DFT results

DFT-r2SCAN gives NaPbInF6 [P42nm] an effective mass of conduction electrons within the a–b plane of 1.1 m0 and a conduction-band effective mass along c of 4.2 m0.
DFT-r2SCAN predicts that Ca3Au2Zn2P4 [P-3m1] has an optical reflectivity R at 450 nm of 41 %, an optical reflectivity R at 550 nm of 43 %, an optical reflectivity R at 633 nm of 37 % and an optical reflectivity R at 650 nm of 36 %.
DFT-PBEsol gives Pt2CdB [P-3m1] a crystal density of 14.89 g/cm³, a mean NN distance of 2.347 Å, a unit-cell parameter a of 3.053 Å, a lattice parameter c of 7.095 Å and a mean distance d_avg of the 6 nearest atoms from the Cd site of 2.887 Å.
r2SCAN + SOC gives Cs4Hg2PbSn [Amm2] a valence-band spin-splitting energy of 5 meV, a valence-band spin-splitting strength α_v of 0.21 eV Å, an energy separation of the spin-split conduction bands of 17 meV and a conduction-band spin-splitting constant α of 0.37 eV Å.